First-principles data

## cubic LaAlO₃(110) on fluorite-type NiSi₂(110)
r2SCAN+rVV10 results
remark: this method missed its lab check
bulk static dielectric constant of the film material along the film normal: 29.5
surface-normal component of the film material's bulk electronic dielectric tensor: 4.48